DFT results

| Formula | Space group | System | Theory | Remark | Result | lab value |
|---|---|---|---|---|---|---|
| Pna21 ZnSiN2(010) on P-43m Cu3NbS4(110) | - | - | r²SCAN+rVV10 with HSE06 band edges | - | valence band lineup (ZnSiN2 measured from Cu3NbS4) -0.772 eV; conduction band lineup (ZnSiN2 measured from Cu3NbS4) 1.53 eV | - |
| TlAl2As3 | Cmc2_1 | wavelength: 630, thickness: 600, diameter: 10, bias: 0.5, gap: HSE06, bands: semilocal | HSE06, with r²SCAN's spin-orbit correction | - | calculated absorber energy bandgap (Eg) in the photodiode 1.36 eV | - |
| corundum-type indium(III) oxide | - | (10-11) slab, O termination above In, from the bulk band edges | r2SCAN | - | surface ionisation energy 7.2 eV | In2O3 (Ia-3): surface ionisation energy 8.15 eV |
| CuTe (copper(II) telluride) | C2/m | - | r2SCAN | - | reflectance at a wavelength of 450 nm 35 %; reflectance at a wavelength of 550 nm 40 %; reflectance at a wavelength of 633 nm 42 %; reflectance at a wavelength of 650 nm 42 % | - |
| YNi2PaO6 | P2_1/c | - | r²SCAN+U | - | mean Bader effective charge QB of Y 2.27 e; mean Bader effective charge QB of Ni 1.28 e; mean Bader effective charge QB of Pa 2.95 e; mean Bader effective charge QB of O -1.30 e | - |
| C20H28O4 | P-1 | - | SevenNet-l3i5 (machine-learned potential) | doubtful: it includes the strain energy of another functional's geometry | ΔHf -0.2 eV/atom | - |
| CuZn2GaTe4 | I-42m | (001) slab | r2SCAN | - | surface energy σ 0.5 J/m² | - |
| K3TaPo2Se2 | Fmm2 | - | HSE06 | - | calculated electronic band gap 1.9 eV | - |
| Pb3SnSeTe3 | P4/mmm | - | GFN1-xTB (tight binding) | - | GH 50.95 GPa; Hill-averaged Young's modulus 130.3 GPa; stiffness matrix element C11 171.5 GPa; stiffness matrix element C12 141.2 GPa; stiffness matrix element C13 -14.60 GPa; stiffness matrix element C33 317.9 GPa | - |
| Zr5Ge4 | P4_12_12 | neutral Ge vacancy, 8b position, fractional coordinates (0.14, 0.8, 0.92), germanium-rich conditions | r2SCAN | - | ΔEf 3.4 eV | - |
| ordered Ca3SbAs0.5P0.5 | P2_1/c | As vacancy | r²SCAN+rVV10 with HSE06 band edges | - | charge-state transition level (+2/+1) referenced to the VBM 0.77 eV; charge-state transition level (+2/+1) under the CBM 0.93 eV; charge-state transition level (+1/0) referenced to the VBM 1.46 eV; charge-state transition level (+1/0) under the CBM 0.24 eV | - |
| Zr2AgGa | Fm-3m | - | r2SCAN | - | Im ε_inter at ħω = 3 eV 12; Im ε_inter at ħω = 5 eV 7.7 | - |
| ordered Hf0.5Ti0.5IrPt2 | I4/mmm | - | r2SCAN | - | theoretical density 18.91 g/cc; decomposition energy (negative if stable) 65 meV/atom; cohesive energy (E_coh) 6.93 eV/atom; N(EF) 0.62 per eV per atom | - |
| HfVP | Pnma | (001) slab, Hf termination above P | r2SCAN | - | work function φ 4.0 eV | - |
| ScInN | P4/nmm | - | r2SCAN | - | net spin moment 0.0 μ_B/atom | - |
| Ca2RhZn3 | - | (10-10) film, about 9 Å thick, orientation given in the ordered crystal's axes, with yttrium in place of the outermost calcium | PBEsol | - | work function φ 3.1 eV | - |
| KTlO | C2/m | (010) slab, 3.6 Å thick | HSE06 | - | calculated electronic band gap 2.5 eV | - |
| InZrSbO6 | P42nm | - | r²SCAN+rVV10 | - | cell volume per atom 12 Å³ per atom | - |
| Ti2PSe2 | R-3m | - | r2SCAN | - | ΔHf -1.3 eV/atom | - |
| Cd2ZnTe2Se | Cmc2_1 | Zn-site Al | HSE06 | - | charge-state transition level (+1/0) referenced to the VBM 1.73 eV; charge-state transition level (+1/0) under the CBM 0.01 eV | - |
| Ba2Pd2Ge | Fdd2 | - | r2SCAN | - | dNN(Pd–Ge) 2.61 angstrom; dNN(Ba–Pd) 3.23 angstrom | - |
| SrMgV(PO4)2 | P-1 | - | r²SCAN+U | - | maximum atomic magnetic moment μ_max 2.21 μB; magnetization 0.00 T; ferromagnetic stabilization energy relative to the lowest competing magnetic order -42 meV per magnetic atom | - |
| cubic LaPd3(100)/cubic BAs(100), lattice match 4 | - | - | r²SCAN+rVV10 | - | shortest nearest-neighbour distance across the interface 2.18 angstrom | - |
| CaY2O2 | I4/mmm | - | r²SCAN+rVV10 | - | smallest principal plasma frequency ħω_p 0.85 eV; ratio of the two largest principal plasma energies (smaller/larger) 1; total solar absorptance of a smooth, flat surface 48 %; daylight transmittance at a film thickness of 10 nm 75 %; −Re(ε)/Im(ε) at a wavelength of 1550 nm 1.78; 1550 nm reflectivity 78 % | - |
| tetragonal Ta4N5(100)/monoclinic BiSe2(10-1) | - | - | r²SCAN+rVV10 | this method failed a lab check: work of separation | separation work 2.12 J/m² | - |
| Ca6Cu2Sn7 | C2/m | - | r2SCAN | - | u_rms(Ca) along a at 298 K 0.106 angstrom; rms displacement u_rms of Ca along [010] at T = 298 K 0.106 angstrom; rms thermal displacement of Ca atoms parallel to c at 298 K 0.110 angstrom; u_rms(Cu) along a at 298 K 0.117 angstrom; rms displacement u_rms of Cu along [010] at T = 298 K 0.118 angstrom; rms thermal displacement of Cu atoms parallel to c at 298 K 0.104 angstrom | - |
| Tl3SCl | C2/m | - | r²SCAN+rVV10 | - | valence band DOS mass 0.77 m₀; valence band effective density of states Nv at room temperature 1.7e+19 cm^-3; E(VB) − E(VB−1) 0.79 eV | - |
| CaFe5Si3 | Cmcm | - | r2SCAN | - | net spin moment 1.3 μ_B/atom | - |
| CaNiF5 | C2/c | - | r²SCAN+U | - | net spin moment 0.0 μ_B/atom | - |
| SrCu(SeO4)2 | P-1 | - | r²SCAN+U | - | Weiss temperature 0.83 K | - |
| CuSc5Se8 | F-43m | Sc 2p3/2 core level | HSE06 | - | BE relative to the VBM 399.33 eV | - |
| AlAs0.375P0.625/In0.1875Al0.8125As0.5625P0.4375 on AlP0.8125Sb0.1875(110) | - | - | HSE06 + SOC | - | conduction band lineup (In0.1875Al0.8125As0.5625P0.4375 measured from AlAs0.375P0.625) 0.085 eV; valence band lineup (AlAs0.375P0.625 measured from In0.1875Al0.8125As0.5625P0.4375) -0.253 eV; calculated Eg(AlAs0.375P0.625) 2.043 eV; calculated Eg(In0.1875Al0.8125As0.5625P0.4375) 1.876 eV | - |